| Formula | Symmetry | System | Theory | Calculated band gap [eV] |
|---|---|---|---|---|
| monoclinic Ca3GeSe2S2 | Cc, No. 9 | - | G0W0 with spin-orbit coupling | 2.0 |
| Mg5Au | P4/mmm | - | GGA-PBEsol | 0.0 |
| tetragonal PtPd3Ni4 | I4/mmm, No. 139 | (100) slab, 3.8 Å film | PBEsol+DMFT | 0.0 |
| cubic YTi3O6 | Ia-3, No. 206 | - | r²SCAN+U | 1.3 |
| monoclinic In2STe2 | P2/m, No. 10 | - | HSE06+D3(BJ) | 0.0 |
| tetragonal SnGe3 | P-4m2, No. 115 | - | r²SCAN | 0.0 |
| monoclinic Ca6Zn2O | P21/c, No. 14 | - | r²SCAN | 0.0 |
| Ba2AgZnN | P21/m | - | r²SCAN+rVV10 | 0.0 |